Simulation summary

Y6GeP2S3 (C2/m, no. 12) was studied in DFT-r2SCAN, where its average QTAIM charge of Y equals 1.80 e, its average QTAIM charge of Ge equals -2.08 e, its average QTAIM charge of P equals -1.99 e and its average QTAIM charge of S equals -1.57 e. Rb4PbMg3F12 (Im-3m) was studied in DFT-r2SCAN, where its average QTAIM charge of Rb equals 0.90 e, its average QTAIM charge of Pb equals 1.59 e, its average QTAIM charge of Mg equals 1.80 e and its average QTAIM charge of F equals -0.88 e. VMnS4 (P2/m, no. 10) was studied in r2SCAN+rVV10, where its average QTAIM charge of Mn equals 1.31 e, its average QTAIM charge of V equals 1.60 e and its average QTAIM charge of S equals -0.73 e. AuPt3 (Pm-3m, no. 221) was studied in DFT-r2SCAN, where its average QTAIM charge of Pt equals -0.02 e and its average QTAIM charge of Au equals 0.07 e. Within r2SCAN+rVV10, PaCa2Rb3S6 (C2/m, no. 12) is found to have an average QTAIM charge of Rb of 0.80 e, an average QTAIM charge of Ca of 1.52 e, an average QTAIM charge of Pa of 2.38 e and an average QTAIM charge of S of -1.30 e. Rh2NbTi3 (P4/mmm, no. 123) was studied in DFT-r2SCAN, where its average QTAIM charge of Ti equals 1.22 e, its average QTAIM charge of Nb equals -0.65 e and its average QTAIM charge of Rh equals -1.51 e. Within r2SCAN+rVV10, BiNa2K (Fm-3m, no. 225) is found to have an average QTAIM charge of K of 0.68 e, an average QTAIM charge of Na of 0.77 e and an average QTAIM charge of Bi of -2.22 e. Within DFT-r2SCAN, Pd3IrY2Ge4 (P-4m2, no. 115) is found to have an average QTAIM charge of Y of 1.79 e, an average QTAIM charge of Ir of -1.01 e, an average QTAIM charge of Pd of -0.86 e and an average QTAIM charge of Ge of 0.00 e.